Computed values

According to DFT-r2SCAN, Zr₂VGe₂ [P4/mbm] has a plasma frequency of 1.78 eV, a rms Fermi velocity of 1.95 ×10⁵ m/s, a resistivity times mean free path of 34.0 ×10⁻¹⁶ Ω m², a lowest plasma frequency of 1.69 eV, a highest plasma frequency of 1.82 eV and a resistivity times mean free path along best axis of 32.9 ×10⁻¹⁶ Ω m².